Calculated properties

B on Al's site next to Hf on Al's site in wurtzite AlN in P63mc was studied in DFT-r2SCAN, where its pairing energy (positive means attraction) for B_Al• + Hf_Al• -> (B_Al–Hf_Al)•• equals -0.15 eV, its pairing energy (positive means attraction) for B_Al× + Hf_Al• -> (B_Al–Hf_Al)• equals 0.17 eV, its pairing energy (positive means attraction) for B_Al× + Hf_Al× -> (B_Al–Hf_Al)× equals 0.41 eV and its pairing energy (positive means attraction) for B_Al× + Hf_Al′ -> (B_Al–Hf_Al)′ equals 0.79 eV.
Within DFT-HSE06, Ta on W's site next to interstitial H in 2H-WSe2 in P63/mmc is found to have a pairing energy (positive means attraction) for Ta_W′ + H_i• -> (Ta_W–H_i)× of 0.68 eV.
The Te-N pair (Te_Si–N_i) in diamond cubic Si was studied in DFT-r2SCAN, where its pairing energy (positive means attraction) for Te_Si• + N_i× -> (Te_Si–N_i)• equals 1.55 eV.
Within PBE0, the Ca-Si pair (Ca_Zr–Si_Zr) in monoclinic ZrO2 (remark: the host may rearrange around Ca_Zr–Si_Zr(0); the host may rearrange around Ca_Zr(0)) is found to have a pairing energy (positive means attraction) for Ca_Zr× + Si_Zr× -> (Ca_Zr–Si_Zr)× of 1.21 eV.